Simulation summary

Cu2HfSn [Fm-3m] | r2SCAN | rigidity modulus: 32 GPa | Young's modulus: 90 GPa
perovskite YGaO3 [Pnma] | r2SCAN | rigidity modulus: 94 GPa | Young's modulus: 245 GPa
SrNi2RuGa4 [R-3m] | r2SCAN | rigidity modulus: 52.7 GPa | Young's modulus: 132 GPa | Poisson's ratio σ: 0.25 | crystal density: 7.13 g/cm3 | bulk modulus of elasticity: 85.2 GPa | universal anisotropy index (5G_V/G_R + K_V/K_R − 6): 0.99
La2CuAu4Ga3 [P-4m2] | r2SCAN | rigidity modulus: 22.5 GPa | Young's modulus: 62.9 GPa | Poisson's ratio σ: 0.40 | crystal density: 10.8 g/cm3 | bulk modulus of elasticity: 102 GPa | universal anisotropy index (5G_V/G_R + K_V/K_R − 6): 1.6
Co3RuB5 [Cm] | r2SCAN | rigidity modulus: 122 GPa | Young's modulus: 316 GPa
YAu3 [Pmmn] | r2SCAN | rigidity modulus: 28 GPa | Young's modulus: 78 GPa
Ag2BeSnSeS3 [Cm] | r2SCAN+rVV10 | rigidity modulus: 20 GPa | Young's modulus: 55 GPa
Sr2Rh3Sb4 [Fmmm] | r2SCAN | rigidity modulus: 30.4 GPa | Young's modulus: 75.2 GPa | Poisson's ratio σ: 0.24 | crystal density: 7.43 g/cm3 | bulk modulus of elasticity: 46.3 GPa | universal anisotropy index (5G_V/G_R + K_V/K_R − 6): 0.29
La3Mg2Au2Si4 [Immm] | r2SCAN | rigidity modulus: 52.0 GPa | Young's modulus: 129 GPa | Poisson's ratio σ: 0.24 | crystal density: 6.49 g/cm3 | bulk modulus of elasticity: 82.8 GPa | universal anisotropy index (5G_V/G_R + K_V/K_R − 6): 0.03
germanium diiodide [Fd-3m] | r2SCAN | rigidity modulus: 9 GPa | Young's modulus: 23 GPa
BiAl2S4 [P4/nnc] | r2SCAN+rVV10 | rigidity modulus: 23 GPa | Young's modulus: 55 GPa
trirutile Cr2WO6 | r2SCAN | rigidity modulus: 114 GPa | Young's modulus: 295 GPa